PBEsol predicts that Hf4CoGa3 [Pmm2, no. 25] has a cell volume (8 atoms) of 139.2 Å³.
rev-vdW-DF2 predicts that BiSbTe3 [R3m, no. 160] has a volume of the unit cell (hexagonal axes) of 505.6 Å³ and a number of atoms in the cell of 15.
SevenNet-0 (machine-learned potential) predicts that Ba2CdSeO6 [Fm-3m, no. 225] has a unit cell volume of 570.7 Å³ and a number of atoms in the cell of 40.
r2SCAN gives Gd7ZrTa8O32 [C2] a unit cell volume (Z = 2) of 1197 Å³.
optB88-vdW predicts that CaMgAu2 [C2/m, no. 12] has a conventional cell volume of 173.9 Å³ and a number of atoms in the cell of 8.
LDA predicts that CaCdZnSi2 [I-4m2, no. 119] has a conventional cell volume of 187.5 Å³, a number of atoms in the cell of 10 and a volume per atom of 18.75 Å³.
HSE06+D3(BJ) gives ZnSb2Te [R3m, no. 160] a unit cell volume (hexagonal axes, Z = 3) of 352.9 Å³ and a volume per atom of 29.40 Å³.
PBE predicts that Ge5C [I-4m2, no. 119] has a cell volume of 237.0 Å³ and a number of atoms in the cell of 12.
PBE+U predicts that CaMn2Ta2O9 [Cmc21] has a cell volume of 721.8 Å³ and a number of formula units Z of 4.
r2SCAN predicts that K2Ba4Sn7Sb2O24 [C2/m, no. 12] has a unit-cell volume of 1257 Å³, a number of formula units Z of 2 and a volume per atom of 16.11 Å³.
r²SCAN+rVV10 gives Er2SiBr2 [P-3m1, no. 164] a volume of the unit cell of 138.2 Å³, a number of atoms in the cell of 5 and a volume per atom of 27.65 Å³.
r2SCAN gives RbTlCuNbOTe3 [P21/c] a conventional cell volume of 1053 Å³ and a number of atoms in the cell of 32.